Computed values

crystal; space group; functional; plasma frequency [eV]; rms Fermi velocity [×10⁵ m/s]; resistivity times mean free path [×10⁻¹⁶ Ω m²]; lowest plasma frequency [eV]; highest plasma frequency [eV]; resistivity times mean free path along best axis [×10⁻¹⁶ Ω m²]
Ta2MoS6; Cm; r2SCAN+rVV10; 1.72; 2.26; 39.8; 0.29; 2.50; 18.8